First-principles data

Task: estimate the r²SCAN + spin-orbit coupling result for orthorhombic Na₄Mn₂O₅ (Fddd).
Answer: orbital moments (spins along b, Mn) -0.022 μB

Task: estimate the DFT-HSE06 result for monoclinic PbNiSi₂O₆ (C2/c).
Answer: theoretical band gap 4.88 eV

Q: What does r²SCAN+rVV10 give for hexagonal Na₂BaNb₄O₈ (P6₃/mmc)?
A: The magnetic moment is 0.00 μB per atom.

Q: What does r²SCAN+rVV10 shifted to the HSE06 gap give for Ca2ZnSbP (P21/m)?
A: The theoretical onset above band gap is 1.05 eV, the onset of direct absorption at 10 per μm is 2.22 eV, the direct absorption at 589 nm is 4.2 per μm and the efficiency of an ideal solar cell 0.5 μm thick by direct absorption is 10.7 %.